Simulation summary

We ran r2SCAN on the (100) surface plane of monoclinic Co2Ir (space group Cm) (Co termination above Ir and, on the other side, Ir termination above Co) and found that its mean surface energy γ is 2.61 J/m^2 and its mean direction-averaged surface stress (tensile positive) is 2.7 N/m. When tetragonal LaMnSbO (space group P4/nmm) is calculated with r2SCAN, the average atomic basin volume of lanthanum from Bader analysis is 20.6 Å3, the average atomic basin volume of manganese from Bader analysis is 15.5 Å3, the average atomic basin volume of antimony from Bader analysis is 36.7 Å3 and the average atomic basin volume of oxygen from Bader analysis is 14.0 Å3. We ran r2SCAN+rVV10 on orthorhombic Y4SiBr6 (space group Pbam) and found that its Fermi-level density of states is 0.31 per eV per atom. When hexagonal AgCuGa2O4 (space group P-6m2) (temperature: 600 K) is calculated with r2SCAN, the ω at 50% κph accumulation is 87 cm^-1 and the ω at 90% κph accumulation is 238 cm^-1. We ran r2SCAN on tetragonal Mg3P2 (space group P42/nmc) and found that its phonon free energy Fph(50 K) is 45 meV per atom, its phonon free energy Fph(100 K) is 44 meV per atom, its phonon free energy Fph(200 K) is 32 meV per atom, its phonon free energy Fph(298 K) is 11 meV per atom, its phonon free energy Fph(600 K) is -94 meV per atom and its phonon free energy Fph(1000 K) is -291 meV per atom. We ran r2SCAN+rVV10 on amorphous Zr64Al17Hf14La5 oxynitride with 38% N (remark: a learned potential made the glass) and found that its vibrational specific heat (harmonic, T = 100 K) is 0.157 J g⁻¹ K⁻¹, its vibrational specific heat (harmonic, T = 150 K) is 0.244 J g⁻¹ K⁻¹, its vibrational specific heat (harmonic, T = 200 K) is 0.313 J g⁻¹ K⁻¹, its vibrational specific heat (harmonic, T = 250 K) is 0.366 J g⁻¹ K⁻¹, its vibrational specific heat (harmonic, T = 300 K) is 0.404 J g⁻¹ K⁻¹ and its vibrational specific heat (harmonic, T = 400 K) is 0.453 J g⁻¹ K⁻¹. We ran r2SCAN on orthorhombic YScZr2 (space group Amm2) and found that its Im ε_inter at ħω = 0.5 eV is 29, its Im ε_inter at ħω = 0.75 eV is 28, its Im ε_inter at ħω = 1 eV is 29, its Im ε_inter at ħω = 1.25 eV is 31, its Im ε_inter at ħω = 1.5 eV is 30 and its Im ε_inter at ħω = 2 eV is 31. When tetragonal Ca2Rh3ZnGe4 (space group P-4m2) is calculated with r2SCAN, the electron occupation of the 4p subshell per germanium atom is 3.1 and the EF-referenced center of mass of the occupied Ge 4p partial DOS is -3.36 eV. We ran r2SCAN on the (110) surface plane of cubic RuZn6 (space group Fm-3m) and found that its surface energy σ is 1.39 J/m^2. When Li-site Mg in trigonal LiCaYBr6 (space group P-31c) is calculated with r2SCAN+rVV10 with HSE06 band edges (remark: further charges may be stable), the no-phonon line energy for hole trapping by the defect in charge state 0 is 4.31 eV, the reorganization energy for hole capture by the q = 0 defect is 0.43 eV, the average phonon energy for hole capture in charge state 0 is 25 meV, the Huang–Rhys factor (lower bound) for hole capture in the 0 charge state is 17.6, the classical hole capture barrier (q = 0) is 8.63 eV and the peak emission energy Eem for hole capture at charge 0 (if radiative) is 3.88 eV. When orthorhombic SbSF (space group Pnma) is calculated with r2SCAN+rVV10, the convex hull distance ΔE_hull is 78 meV per atom, the cohesive energy of the solid is 3.47 eV atom⁻¹, the ρ_calc is 4.99 g cm⁻³ and the energy of formation including the spin-orbit interaction is -1.204 eV atom⁻¹. We ran r2SCAN on the (110) surface plane of cubic MnRh2Ga (space group Fm-3m) (10.6 Å thick film) and found that its magnetic moment is 1.17 Bohr magnetons per atom. When the (110) surface plane of cubic Ba2CaMoO6 (space group Fm-3m) (2 O termination above Ba2CaMoO2) is calculated with r2SCAN, the surface energy σ is 1.04 J/m^2. When orthorhombic Sb5Se (space group Imm2) is calculated with r2SCAN+rVV10 (remark: metallic, and in good metals electrons carry most of the heat), the bulk modulus divided by modulus of rigidity is 2.36, the longitudinal acoustic velocity is 3.19 km/s, the shear-wave speed cs is 1.66 km/s, the average acoustic velocity is 1.86 km/s, the Debye characteristic temperature is 180 K and the minimum lattice thermal conductivity κ_min is 0.38 W/mK. We ran r2SCAN+SOC on Ge-site In in trigonal Ti5Ge3 (space group P-31m) (on 1 of 18 sublattice sites) and found that its N(E) within ~0.4 eV of EF is 0.680 states/eV per atom. We ran r2SCAN on tetragonal Sc3Co2Ag (space group P4/mmm) and found that its bulk modulus B0 is 93 GPa.